TaSc [P4/mmm] by PBE -> unit cell volume 40.49 Å³, number of formula units Z 1, volume per atom 20.24 Å³
iridium trioxide (IrO3) [R-3c] by r2SCAN -> unit cell volume (hexagonal axes, Z = 6) 257.8 Å³
MoTaTi [I4mm] by r2SCAN -> unit cell volume (6 atoms) 100.3 Å³, volume per atom 16.72 Å³
Li4HF3 [Pm-3m] by AM05 -> unit cell volume 65.49 Å³, number of atoms in the cell 8
SrP3 [C2/m] by r2SCAN+rVV10 -> unit cell volume 706.9 Å³, number of formula units Z 8
Mn2N [P63/mmc] by vdW-DF-cx -> unit cell volume (Z = 2) 51.25 Å³
LaKTe4 [P4/nbm] by LDA+U -> unit cell volume (12 atoms) 400.6 Å³, volume per atom 33.39 Å³
Hf2S3 [C2/m] by optPBE-vdW -> unit cell volume (20 atoms) 400.0 Å³